r2SCAN predicts that Ti4ZnN2 (Cmcm) has a unit cell volume of 343.3 Å³ and a number of atoms in the cell of 28.
PET-MAD-S 1.6 (machine-learned potential) gives In2Cs3I5 (C2/m) a unit cell volume of 1017 Å³ and a number of formula units Z of 2.
r²SCAN+rVV10 gives MoTi (Pm-3m) a unit cell volume (Z = 1) of 31.10 Å³.
r²SCAN+rVV10 predicts that Mg2InSbTe2 (R3m) has a unit cell volume (hexagonal axes, Z = 3) of 577.8 Å³.
r²SCAN+D3(BJ)-ATM predicts that Al6WTaTi4 (C2/m) has a unit cell volume of 376.8 Å³ and a number of atoms in the cell of 24.
r²SCANh predicts that Zr2HfO6 (C2/m) has a unit cell volume of 208.4 Å³ and a number of atoms in the cell of 18.
r2SCAN gives ZrAu4O4 (P1) a unit cell volume of 1034 Å³ and a number of formula units Z of 8.
r²SCAN+U predicts that layered Li2MnO3 (C2/m) has a unit cell volume (Z = 4) of 197.3 Å³.
HSE06 gives Au2ZnSiTe4 (I-42m) a unit cell volume of 470.3 Å³ and a number of formula units Z of 2.
PBEsol gives Nb2SnHfBa4O12 (P4/mmm) a unit cell volume of 278.7 Å³ and a number of atoms in the cell of 20.
r²SCANh gives Pb3Zn3WO14P2 (P321) a unit cell volume of 314.9 Å³ and a number of formula units Z of 1.
PBEsol gives NbSrB4 (P6/mmm) a unit cell volume (Z = 1) of 65.81 Å³.
MACE-MPA-0 (machine-learned potential) gives Bi3Pd4Sb (P-6m2) a unit cell volume of 181.5 Å³ and a number of formula units Z of 1.
PBE predicts that GeSi11 (Pmm2) has a unit cell volume of 249.2 Å³, a number of atoms in the cell of 12 and a volume per atom of 20.77 Å³.
r2SCAN predicts that Sn3Sr (R3m) has a unit cell volume (hexagonal axes, 12 atoms) of 353.0 Å³.
PBE predicts that Sr2AsH (P4/mmm) has a unit cell volume (Z = 1) of 108.3 Å³.
r2SCAN predicts that Y3AlC (Pm-3m) has a unit cell volume of 116.8 Å³, a number of atoms in the cell of 5 and a volume per atom of 23.35 Å³.
rev-vdW-DF2 predicts that manganese ditelluride (C2/m) has a unit cell volume of 150.4 Å³, a number of atoms in the cell of 6 and a volume per atom of 25.07 Å³.
r2SCAN predicts that ordered Mg0.2Hg0.2Zn0.6Te (Imm2) has a unit cell volume of 617.8 Å³ and a number of atoms in the cell of 20.
PBEsol gives RbSnTe2 (I4/mcm) a unit cell volume (Z = 4) of 562.7 Å³ and a volume per atom of 35.17 Å³.
r2SCAN predicts that FeSi-type RuSi (P213) has a unit cell volume (8 atoms) of 104.1 Å³ and a volume per atom of 13.01 Å³.
SevenNet-l3i5 (machine-learned potential) predicts that titanium monoarsenide (P63/mmc) has a unit cell volume (8 atoms) of 139.8 Å³.
optB88-vdW gives MgPb3 (Pm-3m) a unit cell volume of 117.0 Å³, a number of atoms in the cell of 4 and a volume per atom of 29.26 Å³.
r²SCAN+rVV10 gives RuCr2S5 (P-1) a unit cell volume of 1282 Å³ and a number of formula units Z of 10.
PBEsol predicts that CoLa2Si (R3m) has a unit cell volume (hexagonal axes) of 320.3 Å³, a number of atoms in the cell of 12 and a volume per atom of 26.69 Å³.
PBEsol gives BaTiF6 (R-3m) a unit cell volume (hexagonal axes) of 339.0 Å³, a number of formula units Z of 3 and a volume per atom of 14.13 Å³.
r²SCAN+rVV10 gives marcasite ferrous disulfide a unit cell volume (6 atoms) of 80.16 Å³ and a volume per atom of 13.36 Å³.
PBE predicts that PdPtSi (P-43m) has a unit cell volume (12 atoms) of 188.7 Å³.
MACE-MPA-0 (machine-learned potential) gives TiVS2 (P312) a unit cell volume of 168.5 Å³ and a number of atoms in the cell of 12.
r²SCAN+rVV10 predicts that TmDyRb2Se4 (P2/m) has a unit cell volume of 236.6 Å³ and a number of formula units Z of 1.
PBE predicts that rock-salt InN (Fm-3m) has a unit cell volume (8 atoms) of 104.3 Å³.
HSE06 gives GaRuCl6 (R-3) a unit cell volume (hexagonal axes) of 503.9 Å³ and a number of formula units Z of 3.